First-principles data

* La4RuSeS2 (space group P2/m, #10): r²SCAN+rVV10 energy above the hull (EAH) 67 meV/atom, cohesive energy of the solid 5.85 eV per atom, density of states at the Fermi level 0.69 per eV per atom, unrenormalised electronic heat capacity coefficient 12.96 mJ/(mol K²), ρ 6.20 g/cm^3